Computed values

- NbPt₂SSe₅ (P3m1), at 2 GPa: r²SCAN+D3(BJ) lattice constant a 3.605 Å, lattice constant c 16.27 Å, density 8.253 g/cm³, mean distance to the nearest neighbour 2.509 Å, shortest distance from S to its first shell of neighbours 2.408 Å, longest distance from S to its first shell of neighbours 2.408 Å